Computed values

Y2Cu3 (Cmce) by DFT-r2SCAN -> density 6.48 g/cm³, energy above competing phases 51 meV/atom, cohesive energy 4.18 eV/atom, states at Fermi level 0.72 per eV per atom
LiMn3(PO4)3 (No. 15) by r²SCAN+U -> volume 11.3 Å³ per atom
Ca2BiFeO6 (C2/m) by r²SCAN+U -> energy above hull 19 meV/atom, density 5.86 g/cm³, formation energy with spin-orbit coupling -2.121 eV/atom
Sc4RhZn2In (No. 166) by DFT-r2SCAN (remark: metallic, and in good metals electrons carry most of the heat) -> bulk over shear modulus 2.13, longitudinal sound speed 5.07 km/s, transverse sound speed 2.73 km/s, mean sound speed 3.04 km/s, Debye temperature 340 K, minimum lattice thermal conductivity 0.82 W/(m K)
Sc2ZrCoCu2Al3 (No. 38), (010) face, 5.7 Å thin film by DFT-r2SCAN -> computed band gap 0.00 eV
Mg4HgS5 (R3m) by DFT-r2SCAN (remark: signs depend on the cell's orientation) -> electrons' part of the Pockels coefficient (r22) -2.00 pm/V, electrons' part of the Pockels coefficient (r51) -0.77 pm/V, electrons' part of the Pockels coefficient (r13) -0.72 pm/V, electrons' part of the Pockels coefficient (r33) 1.00 pm/V
ScAu4Zn3 (P4/mmm), neutral Sc-on-Zn antisite (site 1 of 3), 32-atom cell by DFT-PBEsol -> density of states within about 0.4 eV of the Fermi level 0.430 states/eV per atom
MgCuZn3 (No. 1) by DFT-r2SCAN -> net magnetic moment 0.00 μB per atom
double perovskite Ba2ZnMoO6, zinc vacancy, growth conditions most conducive to defect formation by r²SCAN with HSE06 band edges -> formation energy with Fermi level at valence band top (charge +1) 1.80 eV, formation energy with Fermi level at valence band top (charge -2) 5.22 eV
zinc tin diarsenide (No. 115) by r²SCAN+rVV10 -> gap slope with pressure 68.0 meV/GPa, computed gap slope with log volume -4.45 eV, computed least direct gap slope with log volume -4.45 eV, hydrostatic bulk modulus 65.4 GPa [experiment: ZnSnAs2 (I-42d): pressure slope of the gap = 82 meV/GPa (absorption)]
OsBr5Cl (No. 2) by r²SCAN+rVV10 shifted to the HSE06 gap -> refractive index at long wavelengths 3.15, electronic permittivity 9.95, refractive index at 589 nm 3.25, birefringence at long wavelengths 1.490, birefringence at 589 nm 1.821, onset of direct absorption at 1 per μm 0.79 eV
La6RuRhIr2 (No. 146), 99Ru nuclear gamma resonance (NGR) spectrum by DFT-r2SCAN -> isomer shift against Ru metal (Ru) 0.13 mm/s, quadrupole coupling (Ru) -0.42 mm/s, field gradient Vzz (Ru) -5.47 ×10²¹ V/m², field gradient's asymmetry (Ru) 0.00